Crystal	Symmetry	Method	Result
Ca₁₀(PO₄)₆Te	P3̄	r2SCAN	C15 -5.0 GPa
MgCoO2	P21/m	r²SCAN+U	C44 101 GPa; C55 103 GPa; C66 103 GPa; C15 0.5 GPa; C25 13.5 GPa; C35 -14.1 GPa